Simulation summary

Calculations on VO5P (P-1, no. 2) with r²SCAN+rVV10 yield a calculated density of 3.42 g cm⁻³ and an atomization energy per atom of 5.70 eV atom⁻¹.

Calculations on Rb4Cu4Br7Cl4 (P4/mmm) with r²SCAN+rVV10 yield a calculated density of 4.31 g cm⁻³, an energy above the convex hull of competing phases of 25 meV per atom, an atomization energy per atom of 3.08 eV atom⁻¹ and a DOS(EF) of 0.24 per eV per atom.

With r²SCAN+rVV10, we obtain for TiLaSbO (P4/nmm, no. 129) a calculated density of 6.22 g cm⁻³, an energy above the convex hull of competing phases of 116 meV per atom, an atomization energy per atom of 5.78 eV atom⁻¹ and a DOS(EF) of 0.21 per eV per atom.

Calculations on GaTi4 (I4/m, no. 87) with PBE yield a calculated density of 5.21 g cm⁻³, an energy above the convex hull of competing phases of 37 meV per atom, an atomization energy per atom of 4.97 eV atom⁻¹ and a DOS(EF) of 1.49 per eV per atom.

With r²SCAN+U, we obtain for double perovskite CrCa2SbO6 a calculated density of 5.06 g cm⁻³ and an energy above the convex hull of competing phases of -13 meV per atom.

Calculations on FeCoMg2O4 (Imma, no. 74) with r²SCAN+U yield a calculated density of 4.90 g cm⁻³ and an energy above the convex hull of competing phases of 40 meV per atom.

With PBEsol, we obtain for In2Ag (P-3m1, no. 164) a calculated density of 8.59 g cm⁻³ and a DOS(EF) of 0.32 per eV per atom.

With r²SCAN+U, we obtain for HfCoLu2O6 (P21/c, no. 14) a calculated density of 9.53 g cm⁻³ and an energy above the convex hull of competing phases of 62 meV per atom.

Calculations on Te3Cl2 (P21/c) with r²SCAN+D4 yield a calculated density of 4.38 g cm⁻³ and an energy above the convex hull of competing phases of 44 meV per atom. As measured, Te3Cl2 (P21/c) has a density of 4.9 g/cm³ (pycnometry).

With r2SCAN, we obtain for Rh2ZrIn (Fm-3m) a calculated density of 10.09 g cm⁻³, an energy above the convex hull of competing phases of 25 meV per atom, an atomization energy per atom of 5.55 eV atom⁻¹ and a DOS(EF) of 0.70 per eV per atom.

Calculations on OsSrKO4 (P4/nmm, no. 129) with r2SCAN yield a calculated density of 6.38 g cm⁻³, an energy above the convex hull of competing phases of -21 meV per atom and an atomization energy per atom of 5.12 eV atom⁻¹.

Calculations on Ge2SiH (P-3, no. 147) with r²SCAN+rVV10 yield a calculated density of 4.01 g cm⁻³.

Calculations on K3AsS4 (Pnma) with r²SCAN+rVV10 yield a calculated density of 2.42 g cm⁻³, an energy above the convex hull of competing phases of -55 meV per atom and an atomization energy per atom of 3.32 eV atom⁻¹.

With r2SCAN, we obtain for Zr2GaGeN (P3m1) a calculated density of 6.98 g cm⁻³, an atomization energy per atom of 5.52 eV atom⁻¹ and a DOS(EF) of 0.296 per eV per atom.

With r2SCAN, we obtain for Al6Ca2Sr3 (P-6m2, no. 187) a calculated density of 2.78 g cm⁻³, an energy above the convex hull of competing phases of 23 meV per atom, an atomization energy per atom of 3.10 eV atom⁻¹ and a DOS(EF) of 0.52 per eV per atom.

With r2SCAN, we obtain for CsNb2HO5 (I41md) a calculated density of 4.64 g cm⁻³, an energy above the convex hull of competing phases of 43 meV per atom and an atomization energy per atom of 5.77 eV atom⁻¹.

With r²SCAN+rVV10, we obtain for Sn2BiSe2Br3 (Cmc21, no. 36) a calculated density of 5.58 g cm⁻³, an energy above the convex hull of competing phases of 43 meV per atom and an atomization energy per atom of 3.04 eV atom⁻¹.

With r2SCAN, we obtain for LiCu2PS4 (Pc) a calculated density of 3.43 g cm⁻³, an energy above the convex hull of competing phases of 13 meV per atom and an atomization energy per atom of 3.67 eV atom⁻¹.

With r2SCAN, we obtain for TaIr2 (P63/mmc) a calculated density of 20.52 g cm⁻³, an energy above the convex hull of competing phases of 62 meV per atom, an atomization energy per atom of 8.06 eV atom⁻¹ and a DOS(EF) of 0.54 per eV per atom.

Calculations on Cs2CoCl5 (P4/mmm) with r²SCAN+U+rVV10 yield a calculated density of 3.31 g cm⁻³ and an energy above the convex hull of competing phases of 57 meV per atom.

With r2SCAN, we obtain for NaCrO2 (Fd-3m) a calculated density of 4.46 g cm⁻³, an energy above the convex hull of competing phases of 33 meV per atom and an atomization energy per atom of 4.81 eV atom⁻¹.

With r²SCAN+rVV10, we obtain for BiCdRaP (P4/nmm, no. 129) a calculated density of 7.82 g cm⁻³, an energy above the convex hull of competing phases of 28 meV per atom, an atomization energy per atom of 2.94 eV atom⁻¹ and a DOS(EF) of 0.10 per eV per atom.

Calculations on Os3Zr3Ge2B (P-62m, no. 189) with r2SCAN yield a calculated density of 11.97 g cm⁻³, an atomization energy per atom of 6.88 eV atom⁻¹ and a DOS(EF) of 0.38 per eV per atom.

With r2SCAN, we obtain for Si7O2N7H3 (P1, no. 1) a calculated density of 2.27 g cm⁻³ and an atomization energy per atom of 5.45 eV atom⁻¹.

With r²SCAN+rVV10, we obtain for Cu2KSb4 (C2/c, no. 15) (spin polarisation off) a calculated density of 5.46 g cm⁻³, an atomization energy per atom of 3.00 eV atom⁻¹ and a DOS(EF) of 0.249 per eV per atom.

Calculations on MnSr2As2 (Ibam, no. 72) with r2SCAN yield a calculated density of 4.62 g cm⁻³, an energy above the convex hull of competing phases of -55 meV per atom and an atomization energy per atom of 3.70 eV atom⁻¹.

With PBE, we obtain for scheelite-type LaAsO4 a calculated density of 5.63 g cm⁻³, an energy above the convex hull of competing phases of 17 meV per atom and an atomization energy per atom of 5.63 eV atom⁻¹.

With r2SCAN, we obtain for LaLi2Sb2 (P-3m1, no. 164) (spin polarisation off) a calculated density of 4.69 g cm⁻³, an atomization energy per atom of 3.33 eV atom⁻¹ and a DOS(EF) of 0.66 per eV per atom.

With r²SCAN+rVV10, we obtain for CsGaTe2 (C2/c) a calculated density of 4.79 g cm⁻³, an energy above the convex hull of competing phases of 30 meV per atom and an atomization energy per atom of 3.07 eV atom⁻¹.

Calculations on Zr2Y (P6/mmm, no. 191) with r2SCAN yield a calculated density of 5.84 g cm⁻³, an energy above the convex hull of competing phases of 91 meV per atom, an atomization energy per atom of 5.08 eV atom⁻¹ and a DOS(EF) of 0.91 per eV per atom.

Calculations on K5RbO3 (R-3m, no. 166) with r2SCAN yield a calculated density of 2.61 g cm⁻³, an energy above the convex hull of competing phases of 12 meV per atom and an atomization energy per atom of 2.64 eV atom⁻¹.

Calculations on BeNaAs (P63/mmc, no. 194) with r2SCAN yield a calculated density of 3.17 g cm⁻³, an energy above the convex hull of competing phases of -112 meV per atom and an atomization energy per atom of 3.12 eV atom⁻¹. Experimentally, it has a density of 3.16 g/cm³ (Ni2In type, directly measured density).